Task: estimate the r2SCAN meta-GGA result for monoclinic gadolinium tantalum vanadium oxide (Gd12Ta3VO28) (space group C2/m) (remark: the magnetic order is undecided).
Answer: net moment 0.00 μB/formula unit

Task: estimate the rev-vdW-DF2 result for Pt2Te3 (space group R-3m).
Answer: net moment 0.00 μB/formula unit

Q: What does r²SCAN+U+rVV10 give for orthorhombic iron chloride (FeCl3) (space group Pnnm)?
A: The net moment is 0.00 μB/formula unit.

Task: estimate the DFT (PBE) result for orthorhombic lanthanum nickel boride (LaNi3B) (space group Imma).
Answer: net moment 0.00 μB/formula unit

Task: estimate the r2SCAN meta-GGA result for hexagonal K-Ni-In compound KNi2In9 (space group P6/mmm).
Answer: net moment 0.00 μB/formula unit

Task: estimate the r2SCAN meta-GGA result for triclinic tungsten oxide (W18O53) (space group P-1).
Answer: net moment 0.00 μB/formula unit

Task: estimate the DFT (PBE) result for tetragonal Mg-In-Ga compound Mg2In5Ga (space group P4mm).
Answer: net moment 0.00 μB/formula unit

Q: What does r²SCAN+rVV10 give for rhombohedral rubidium actinium neptunium selenide (Rb3Ac3NpSe8) (space group R-3m)?
A: The net moment is 0.00 μB/formula unit.

Q: What does r2SCAN meta-GGA give for triclinic lithium aluminum oxide (Li4Al20O31) (space group P1)?
A: The net moment is 0.00 μB/formula unit.

Q: What does HSE06 hybrid DFT give for tetragonal EuLi2GeS4 (space group I-42m) (remark: other calculations of this phase find no net moment)?
A: The net moment is 7.00 μB/formula unit.

Q: What does r2SCAN meta-GGA give for orthorhombic erbium aluminum telluride (Er2AlTe) (space group Cmcm) (remark: 4f moments left out)?
A: The net moment is 0.00 μB/formula unit.

Task: estimate the WC result for rhombohedral NiF3 (space group R-3c).
Answer: net moment 1.00 μB/formula unit

Q: What does optB88-vdW give for paramelaconite (Cu4O3) (remark: in its own antiferromagnetic order)?
A: The net moment is 0.00 μB/formula unit.

Task: estimate the r²SCAN+rVV10 result for Zr3O3N2 (space group Cmcm).
Answer: net moment 0.00 μB/formula unit

Task: estimate the r²SCAN+rVV10 result for cubic potassium iridium bromide (K2IrBr6) (space group Fm-3m).
Answer: net moment 1.00 μB/formula unit

Task: estimate the r2SCAN meta-GGA result for orthorhombic thallium gallium tin selenide (TlGaSnSe4) (space group I222).
Answer: net moment 0.00 μB/formula unit